BaIn6Ge2 [P4/mmm] | DFT (r2SCAN) | worst-axis ρ_0λ 14.6 ×10⁻¹⁶ Ω m²
BaCo0.25Cr0.75P2O7 [P-1], chemically disordered alloy | r2SCAN+U | E_f -2.72 eV/atom
Pu5Pb4 [P63/mcm] | DFT (r2SCAN) | Fermi-level DOS including spin-orbit effects 1.22 per eV per atom
Hf3Co2Cu2Au [Ama2] | r2SCAN+rVV10 (remark: doubtful: it includes the strain energy of another functional's geometry) | E_f -0.28 eV/atom
Cs2NiBr5 (100) [I4mm], slab thickness = 11.3 Å | PBEsol+DMFT | largest paramagnetic-state d-shell local moment at long times 1.153 μB | largest equal-time local magnetic moment of any d shell 1.467 μB
BaNi4O8 [R-3m] | r2SCAN+U | vibrational free energy F_vib at T = 50 K 76 meV atom⁻¹ | vibrational free energy F_vib at T = 100 K 75 meV atom⁻¹ | vibrational free energy F_vib at T = 200 K 68 meV atom⁻¹ | vibrational free energy F_vib at T = 298 K 54 meV atom⁻¹ | vibrational free energy F_vib at T = 600 K -20 meV atom⁻¹ | vibrational free energy F_vib at T = 1000 K -173 meV atom⁻¹
Na2CuMnF8 [Cmmm] | r2SCAN+U | Cu 3d orbital occupancy per atom 9.1 | copper 3d band centre (filled states only, valence band top at zero) -2.11 eV | Mn 3d orbital occupancy per atom 4.6 | manganese 3d band centre (filled states only, valence band top at zero) -3.95 eV | F 2p orbital occupancy per atom 5.6 | fluorine 2p band centre (filled states only, valence band top at zero) -2.23 eV
NaLi3Zr2S6 [C2/m] | DFT (r2SCAN) | Bader partial charge averaged over Na sites 0.85 e | Bader partial charge averaged over Li sites 0.91 e | Bader partial charge averaged over Zr sites 2.19 e | Bader partial charge averaged over S sites -1.33 e
Na3InSb2 [P21/c], Sn substituting for Sb (site 3 of 4), 1 in 16 | DFT (PBEsol) (remark: doubtful) | total spin magnetic moment of the cell 0.331 μB | largest atomic spin magnetic moment 0.057 μB
MoW8 [I4/mmm] | MACE-MPA-0 (machine-learned potential) | G_H 148.5 GPa | Young's modulus (Voigt–Reuss–Hill average) 391.7 GPa | elastic stiffness coefficient c11 581.8 GPa | elastic stiffness coefficient c12 250.6 GPa | elastic stiffness coefficient c13 250.1 GPa | elastic stiffness coefficient c33 579.3 GPa
SrTeF6 [Fdd2] | DFT (r2SCAN) | magnetic moment per atom 0.00 μ_B/atom
AgLi2PS4 [I-42m] | hybrid DFT (HSE06) | computed bandgap 3.24 eV
Ag4CdSi2S7 [Cc], S on Cd's site, in the growth that favours it most | r2SCAN with HSE06 band edges | E_f(q = 0, E_F = E_VBM) 1.17 eV | E_f(q = -1, E_F = E_VBM) 2.12 eV | E_f(q = -2, E_F = E_VBM) 3.54 eV
Sc2Au3 [I4/mmm] | DFT (r2SCAN) (remark: metallic, and in good metals electrons carry most of the heat) | B/G ratio 2.80 | longitudinal sound velocity 3.88 km/s | v_t 1.91 km/s | v_m 2.14 km/s | Debye characteristic temperature 240 K | theoretical minimum κ_L 0.61 W/mK
gadolinium orthoferrite (GdFeO3) | DFT-LDA | magnetic moment per atom 0.20 μ_B/atom [observed: saturation moment per atom 0.0098 μB (orthoferrite, in a saturating field, weak ferromagnetic moment of canted antiferromagnet)]
Tl2US4 [Pbam] | r2SCAN+rVV10 | Bader partial charge averaged over Tl sites 0.65 e | Bader partial charge averaged over U sites 2.15 e | Bader partial charge averaged over S sites -0.86 e
YFeC [P4/nmm] | DFT (PBEsol) | N(E) within ~0.4 eV of E_F 0.807 states/eV per atom | maximum zone-centre phonon frequency ω_max of the modelled cell 567.8 1/cm
PbBi6Te10 [R-3m] | r2SCAN+rVV10 | elastic shear modulus 19 GPa | Young's modulus E 48 GPa
CoPdGe4 [R-3m] | DFT (r2SCAN) | free-carrier plasma frequency 4.65 eV | Fermi velocity v_F (rms) 6.51 ×10⁵ m/s | product of electrical resistivity ρ and carrier mean free path λ 16.4 ×10⁻¹⁶ Ω m² | smallest intraband plasma frequency 3.80 eV | largest principal value of ω_p 5.03 eV | ρλ along the most favorable axis 14.7 ×10⁻¹⁶ Ω m²
W5Co [Cmmm], -2.25% uniaxial strain along [100], other dimensions held | hybrid DFT (HSE06) | computed bandgap 0.00 eV
Ba2MgBi2 [Cmc21] | HSE06 + SOC | intrinsic a-axis conductivity per unit relaxation time (σ_a/τ) at room temperature 9.2e-05 ×10¹⁸ per Ω m s | intrinsic a-axis conductivity per unit relaxation time (σ_a/τ) at T = 600 K 0.032 ×10¹⁸ per Ω m s | intrinsic a-axis conductivity per unit relaxation time (σ_a/τ) at T = 900 K 0.33 ×10¹⁸ per Ω m s | intrinsic b-axis conductivity per unit relaxation time (σ_b/τ) at room temperature 7.7e-05 ×10¹⁸ per Ω m s | intrinsic b-axis conductivity per unit relaxation time (σ_b/τ) at T = 600 K 0.018 ×10¹⁸ per Ω m s | intrinsic b-axis conductivity per unit relaxation time (σ_b/τ) at T = 900 K 0.14 ×10¹⁸ per Ω m s
K3ReC4N4O2 [P-1], neutral O monovacancy, periodic cell with 28 atoms | DD-r2SCANH (remark: doubtful: the result may have an error that comes from the set-up or the analysis) | largest atomic spin magnetic moment 0.548 μB
Cu2GaGe [P21/m], spin-unpolarized | DFT (r2SCAN) | E_f -0.04 eV/atom
Na3Ag3MnCl8 [R-3m] | r2SCAN+U | Néel temperature 0.23 K | T_ord (mean field) 0.64 K | Curie–Weiss temperature -1.9 K | magnon bandwidth W 0.13 meV | spin-wave velocity along the fastest direction 0.11 km/s